Simulation summary

When MnRuIrAl [F4̄3m] is calculated with r2SCAN meta-GGA, the incompressibility is 230 GPa.
When Li₃MnO₃ [P4₂/mnm] is calculated with r2SCAN meta-GGA, the incompressibility is 87 GPa.